Sr3RhSn2 (Pnma, No. 62)
functional: r²SCAN
N_4d(E_F) of Sr in states/(eV·Sr atom): 0.30
N_4d(E_F) of Rh in states/(eV·Rh atom): 0.69
N_5s(E_F) of Sn in states/(eV·Sn atom): 0.012
N_5p(E_F) of Sn in states/(eV·Sn atom): 0.68

Ag9ZnGa2 (P4/mmm, No. 123)
functional: r²SCAN
N_4d(E_F) of Ag in states/(eV·Ag atom): 0.051
N_3d(E_F) of Zn in states/(eV·Zn atom): 0.004
N_4s(E_F) of Ga in states/(eV·Ga atom): 0.11
N_4p(E_F) of Ga in states/(eV·Ga atom): 0.65